{"formula": "NaAsS2", "sg": "P21/c, No. 14", "xc": "r²SCAN+rVV10", "magnetic moment [μB/atom]": 0.0}
{"formula": "Zr8C5N3", "sg": "R-3m, No. 166", "xc": "r2SCAN meta-GGA", "bulk modulus [GPa]": 244}
{"formula": "CrAlSe3", "sg": "Cmc21", "case": "sheet, 1 layer", "xc": "HSE06 hybrid DFT", "largest spin moment on one atom [μB]": 3.172}
{"formula": "La2Pt4In5", "sg": "Fmmm", "xc": "r2SCAN meta-GGA", "states at the Fermi level [per eV per atom]": 0.34}
{"formula": "La2Au3Ga", "sg": "Pmm2, No. 25", "xc": "r2SCAN meta-GGA", "calculated band gap with spin-orbit coupling [eV]": 0.00}
{"formula": "C10H13NO3", "sg": "P-1", "xc": "r²SCAN+rVV10", "field gradient Vzz (N) [×10²¹ V/m²]": -4.58, "field gradient's asymmetry (N)": 0.39, "quadrupole coupling size (N) [MHz]": 2.26, "highest NQR line (N) [MHz]": 1.92}
{"formula": "Na3FeB4O9", "sg": "P21/m", "xc": "r²SCAN+U", "energy above hull [meV/atom]": 0.0, "density [g/cm³]": 2.82}
{"formula": "BaSr2Pb3Se4S2", "sg": "C2, No. 5", "xc": "DFT (PBEsol)", "calculated band gap [eV]": 1.5}
{"formula": "C10H4Bi2S2", "sg": "P21/c", "case": "+1% biaxial strain in the (001) plane", "xc": "PBEsol+D3(BJ)", "density of states within about 0.4 eV of the Fermi level [states/eV per atom]": 0.100}
{"formula": "Mg2Sn(CN2)N2", "sg": "P-3m1, No. 164", "case": "temperature: 300", "xc": "HSE06 hybrid DFT", "lattice thermal conductivity in its best direction at 300 K by the Boltzmann equation in HSE06 [W/(m K)]": 14.86, "mean lattice thermal conductivity with one isotope of each element at 300 K by the Boltzmann equation in HSE06 [W/(m K)]": 12.98, "share of the heat-carrying phonons' scattering that is by four-phonon collisions at 300 K by the Boltzmann equation in HSE06 [%]": 10.5, "free path beyond which half of the heat is carried at 300 K by the Boltzmann equation in HSE06 [nm]": 19.1, "lattice thermal conductivity along a at 300 K by the Boltzmann equation in HSE06 [W/(m K)]": 14.86, "lattice thermal conductivity along b at 300 K by the Boltzmann equation in HSE06 [W/(m K)]": 14.86}
{"formula": "C9H14O4S", "sg": "P-1, No. 2", "xc": "r²SCAN+SOC", "r2SCAN gap with the coupling [eV]": 4.27}
{"formula": "YRh5SnP2", "sg": "P4/mmm, No. 123", "xc": "r2SCAN meta-GGA", "resistivity times mean free path along worst axis [×10⁻¹⁶ Ω m²]": 114}
{"formula": "Rb2TeI6", "sg": "Fm-3m, No. 225", "xc": "EV93", "mean electronic relative permittivity": 4.782, "long-wavelength refractive index (mean over directions)": 2.187, "birefringence (extraordinary less ordinary index)": 0.000}
{"formula": "(101)-oriented CaTi2N3 surface", "sg": "Immm, No. 71", "xc": "r2SCAN meta-GGA", "work function [eV]": 2.6}
{"formula": "Ta2C(0001) [P-3m1]/Be2C(111) [Fm-3m] junction", "xc": "r²SCAN+rVV10", "shortest distance across [Å]": 2.42, "interface dipole [eV]": 1.79}
{"formula": "Y5BeS4", "sg": "I4/m, No. 87", "xc": "G0W0 from r²SCAN", "lifetime of electrons at 2 eV by G0W0 [fs]": 5.7, "inelastic mean free path of electrons at 2 eV by G0W0 [nm]": 3.2, "inelastic mean free path of electrons at 5 eV by G0W0 [nm]": 0.6}
{"formula": "RhBi2", "sg": "P21/c, No. 14", "case": "electrons in the conduction band", "xc": "r²SCAN+SOC", "remark": "The undoped crystal's own electrons and holes change the coefficient by 10 μV/K or more up to 10²⁰ per cm³ at 300 K, up to 10²⁰ at 600 K and up to 10²¹ at 900 K, and the second set's often at heavier doping and lower temperature too. Those values, of which some even have their sign reversed, hang on the overlap, and on giving electrons and holes the same relaxation time. HSE06 gives these bands no gap", "Seebeck coefficient at 300 K (doping 1e+18 per cm³) [μV/K]": 18, "Seebeck coefficient at 300 K (doping 1e+19 per cm³) [μV/K]": 14, "Seebeck coefficient at 300 K (doping 1e+20 per cm³) [μV/K]": -20, "Seebeck coefficient at 300 K (doping 1e+21 per cm³) [μV/K]": -46}
{"formula": "YFeC", "sg": "Pnma, No. 62", "xc": "r2SCAN meta-GGA", "formation energy [eV/atom]": -0.1}
{"formula": "V6MnGe", "sg": "Pm-3", "xc": "r2SCAN meta-GGA", "nearest neighbours (V–V) [Å]": 2.30, "nearest neighbours (V–Mn) [Å]": 2.62, "nearest neighbours (V–Ge) [Å]": 2.65}
{"formula": "CaFeO2", "sg": "P4/mmm", "case": "on the lattice of CaCuO2", "xc": "MACE-MPA-0 (machine-learned potential)", "lowest optical phonon at the zone centre (negative if imaginary) [cm⁻¹]": -42.04}
{"formula": "(11-20)-oriented Ba2PtGa surface", "sg": "R3m, No. 160", "case": "d_slab = 6.7 Å", "xc": "DFT (PBEsol)", "surface energy [J/m2]": 0.6}
{"formula": "Zr6RuBr15", "sg": "Im-3m, No. 229", "xc": "r²SCAN+rVV10", "magnetic moment [μB/atom]": 0.0}
{"formula": "Sr6Sb2N", "sg": "P21/c, No. 14", "case": "121Sb Mössbauer parameters", "xc": "r²SCAN+rVV10", "isomer shift against InSb (Sb) [mm/s]": 1.21, "quadrupole coupling (Sb) [mm/s]": -2.54, "field gradient Vzz (Sb) [×10²¹ V/m²]": 5.78, "field gradient's asymmetry (Sb)": 0.68}
{"formula": "amorphous Al25Si12.5O62.5 (at.%)", "case": "Nb on the Al site (Nb_Al), average over sites, Fermi level at the valence band maximum, μ_Nb from bcc Nb and μ_Al from fcc Al", "xc": "r2SCAN meta-GGA", "remark": "the same calculation in HSE06 failed its lab check; a learned potential made the glass", "formation energy (charge +2) [eV]": -1.19, "formation energy (charge +1) [eV]": 0.38, "formation energy (charge 0) [eV]": 3.23, "formation energy (charge -1) [eV]": 6.87}
{"formula": "SrSi on Si(110)", "xc": "r²SCAN with HSE06 band edges", "electron barrier [eV]": 0.45, "hole barrier [eV]": 0.67}
{"formula": "Ba2HIO6", "sg": "Cm, No. 8", "xc": "r2SCAN meta-GGA", "energy above hull [meV/atom]": 1, "cohesive energy [eV/atom]": 4.23, "density [g/cm³]": 5.61, "formation energy with spin-orbit coupling [eV/atom]": -1.751}
{"formula": "Ca3Pd4Bi8", "sg": "Pbam, No. 55", "xc": "r²SCAN+rVV10", "resistivity times mean free path along worst axis [×10⁻¹⁶ Ω m²]": 41.4}
{"formula": "calcium-ferrite-type CaCr2O4", "xc": "r²SCAN+U", "hole mass (along b) [m_e]": 8.0, "hole mass (along a) [m_e]": 13, "hole mass (along c) [m_e]": 16}
{"formula": "Y4ZnAl", "sg": "P4/mmm, No. 123", "xc": "PET-OMat-S (machine-learned potential)", "shear modulus (Hill average) [GPa]": 26.05, "Young's modulus (Hill average) [GPa]": 66.32, "elastic constant C11 [GPa]": 73.32, "elastic constant C12 [GPa]": 34.33, "elastic constant C13 [GPa]": 40.69, "elastic constant C33 [GPa]": 60.78}
{"formula": "LaCN2Cl", "sg": "P21/m, No. 11", "xc": "r2SCAN meta-GGA", "static dielectric constant": 14}
{"formula": "Sc2Zr5O13", "sg": "R3", "xc": "r2SCAN meta-GGA", "electronic permittivity": 4.87, "ionic permittivity": 25.1, "refractive index": 2.21, "birefringence": 0.009, "reflectance below the gap": 0.142, "electronic polarisability [Å³ per formula unit]": 30.9}
{"formula": "K2AlHF4", "sg": "P4/mmm, No. 123", "xc": "r2SCAN meta-GGA", "energy above hull [meV/atom]": 19, "cohesive energy [eV/atom]": 4.27, "density [g/cm³]": 2.42}